Simulation summary

| Formula | Symmetry | System | Method | Remark | (0/+1) donor level above the valence band [eV] | (0/+1) donor level below the conduction band [eV] |
|---|---|---|---|---|---|---|
| ZrMo2O8 | C2/m, No. 12 | F-for-O substitution, atomic position 4i: 0.39, 0, 0.63 | r2SCAN+rVV10 with HSE06 band edges | further charges may be stable | 3.01 | 1.28 |